When Ce2C2Cl (C2/c) is calculated with r²SCAN, the enthalpy of formation is -1.13 eV per atom. When CoNi2Ag (R-3m) is calculated with rev-vdW-DF2 (remark: doubtful: it includes the strain energy of another functional's geometry), the enthalpy of formation is 0.20 eV per atom. We ran GGA-PBEsol on Zn2AlGa3O8 (R-3m) and found that its enthalpy of formation is -2.06 eV per atom. When Pu3NH5 (C2/c) is calculated with r²SCAN, the enthalpy of formation is -0.78 eV per atom.